Simulation summary

According to PET-OMAD-S+D3(BJ) (machine-learned potential), PbBrI in R-3m, rhombohedral (-1% biaxial strain in the (0001) plane) has a volume of 34.9 Å³ per atom.

According to HSE12, MgNbZn2 in Fm-3m has a calculated band gap of 0.00 eV.

At the r²SCAN+U level, Sr2Cu3O5 in Cmmm, orthorhombic shows a volume of 13.2 Å³ per atom.

At the r²SCAN+U level, Ni3Mn2Cr(PO4)6 in P1, triclinic shows a nearest neighbours (P–O) of 1.49 Å, a nearest neighbours (Cr–O) of 1.82 Å, a nearest neighbours (Ni–O) of 1.90 Å and a nearest neighbours (Mn–O) of 1.96 Å.

According to DFT-r2SCAN, Nd(OH)2Br in P21/m, monoclinic (remark: 4f moments left out) has a net moment of 0.00 μB per atom.

According to DFT-HSE06, a (110) film of YSi2 (about 8 Å thick, with Lu for the outermost Y) has a calculated band gap of 0.00 eV.

According to r²SCAN with spin–orbit coupling, IrSbSe4 in C2/m (remark: The undoped crystal's own electrons and holes change the coefficient by 10 μV/K or more up to 10¹⁸ per cm³ at 600 K and up to 10¹⁹ at 900 K, and the second set's often at heavier doping and lower temperature too. Those values hang on the gap, and on giving electrons and holes the same relaxation time. r2SCAN usually makes a gap too narrow. HSE06 gives these bands a gap of 0.95 eV) has a undoped Seebeck coefficient (third, 300 K) of -398 μV/K, a undoped Seebeck coefficient (third, 600 K) of -87 μV/K and a undoped Seebeck coefficient (third, 900 K) of 8 μV/K.

According to DFT-r2SCAN, Sr3SnSe in Pm-3m, cubic has a volume of 39.0 Å³ per atom.

According to r²SCAN+rVV10, I4/mmm Li2CN2(101)/P212121 BaGeO3(001) has a work of separation of 0.71 J/m², a shortest distance across of 1.90 Å and an interface dipole of 1.02 eV.

At the rev-vdW-DF2 level, CsK2Br3 in Immm shows a lowest optical phonon at the zone centre (negative if imaginary) of 41.56 cm⁻¹.

According to HSE06, on the structure from r²SCAN+U, of the electrons alone, at long wavelengths, FeSbO4 in Cmmm has a birefringence of 0.191 and a refractive index of 2.158.

At the DFT-r2SCAN level, IrPtAg2Al4 in P4mm, tetragonal (+1.5% uniaxial strain along [100]) shows a lattice constant c of 14.19 Å, a density of 9.717 g/cm³, a mean distance to the nearest neighbour of 2.686 Å, a shortest distance from Al to its first shell of neighbours of 2.584 Å, a longest distance from Al to its first shell of neighbours of 3.136 Å and a mean transverse strain of -0.545 %.

At the r²SCAN+U level, CaV2O4 in P21/c shows an energy of a vacancy of O in a face of 4.90 eV.

According to r²SCAN+rVV10, K2Mn2C12O12·2H2O in P21/c, monoclinic has a Neel temperature of 8.3 K, a mean field temperature of 17 K, a Curie Weiss temperature of -19 K, a magnon bandwidth of 1.7 meV, a fastest magnon speed of 0.98 km/s and a slowest magnon speed of 0.41 km/s.

According to r²SCAN+rVV10, C11H12O6 in P-1, triclinic has an elastic constant (C11) of 24.1 GPa, an elastic constant (C12) of 9.9 GPa, an elastic constant (C13) of 2.9 GPa, an elastic constant (C22) of 20.0 GPa, an elastic constant (C23) of 7.0 GPa and an elastic constant (C33) of 46.1 GPa.

According to r²SCAN+U, Yb2CoRuO6 in P-1, triclinic has a sizes of spin moments (with spin-orbit coupling, Yb) of 0.60 μB, a sizes of spin moments (with spin-orbit coupling, Co) of 2.51 μB, a sizes of spin moments (with spin-orbit coupling, Ru) of 1.33 μB and a net spin moment (with spin-orbit coupling) of 0.79 μB per formula unit.

According to DFT-HSE06, BiAsS3 (100) in Pnma, orthorhombic (S-terminated, with As (out of AsS), S, S (out of AsS) and 2 Bi beneath, from the bulk band edges) has a surface ionization energy of 6.28 eV.

According to r²SCAN+U, barium nickel tantalate in P-3m1, trigonal has an energy of formation of -3.14 eV per atom.

At the r²SCAN+U+rVV10 level, K3Ti2Br9 in P21, monoclinic shows a largest spin moment within a sphere of 0.85 μB, a mean spin splitting in the top 1 eV of filled states of 0.001 eV, a mean spin splitting in the bottom 1 eV of empty states of 0.00 eV and a best other order less best altermagnet of -0.1 meV per magnetic atom.

According to DFT-r2SCAN, ZrAuIn in F-43m has a density of 9.90 g/cm³, an energy above competing phases of -76 meV/atom and a cohesive energy of 4.45 eV/atom.

At the r²SCAN shifted to the HSE06 gap level, Ge7Si9 in P1, triclinic shows a refractive index at long wavelengths of 3.50, an electronic permittivity of 12.2, a refractive index at 589 nm of 4.10, a birefringence at long wavelengths of 0.005, a birefringence at 589 nm of 0.013 and an onset of direct absorption at 1 per μm of 2.27 eV.

According to DFT-r2SCAN, Al0.49Y0.29Hf0.22O1.61 glass (remark: a learned potential made the glass) has a static dielectric constant of 13.179.

According to DFT-r2SCAN, NiCu2 in C2/m has an energy of formation of 0.04 eV per atom.

According to r²SCAN+rVV10, SrAgScTe2Se in Cmcm, orthorhombic has an energy above hull of 67 meV/atom, a cohesive energy of 4.23 eV/atom, a density of 5.90 g/cm³ and a formation energy with spin-orbit coupling of -1.385 eV/atom.